Simulation summary

| formula | space group | method | result |
|---|---|---|---|
| cadmium zinc selenide (CdZnSe₂) | P4̄m2 | r²SCAN+rVV10 | cell volume 101.0 Å³; number of formula units Z 1 |
| Cu₂In₂Se₃S | C2 | WC | volume of the unit cell 380.8 Å³; number of atoms in the cell 16 |
| platinum diarsenide | Pnnm | PBE | unit cell volume (Z = 2) 116.0 Å³; volume per atom 19.34 Å³ |
| yttrium aluminum sulfide (Y₃AlS₆) | Pnnm | r²SCAN | unit cell volume (40 atoms) 806.0 Å³; volume per atom 20.15 Å³ |
| alpha-zirconium chloronitride | Pmmn | r²SCAN+rVV10 | volume of the conventional unit cell 117.9 Å³; number of formula units Z 2; volume per atom 19.65 Å³ |
| Al2S3 | I41/amd | r²SCAN | volume of the unit cell 1489 Å³; number of atoms in the cell 80; volume per atom 18.61 Å³ |
| Ca-Mg-In compound Ca₂MgIn₆ | P6/mmm | r²SCAN | unit cell volume 233.1 Å³; number of formula units Z 1; volume per atom 25.90 Å³ |
| Bi₄PO₄I | C2/m | MACE-MPA-0 (machine-learned potential) | cell volume V (Z = 2) 428.6 Å³ |
| GaSH | P1 | vdW-DF-cx | conventional cell volume (Z = 2) 116.5 Å³ |
| Sr-Cr-Ga compound SrCr₂Ga₂ | F222 | PBE | conventional cell volume 906.0 Å³; number of atoms in the cell 40 |
| beta-YPS | C2/m | PBEsol | cell volume 285.1 Å³; number of formula units Z 2 |
| LaCu3O6 | P-1 | r²SCAN | unit cell volume (20 atoms) 221.8 Å³ |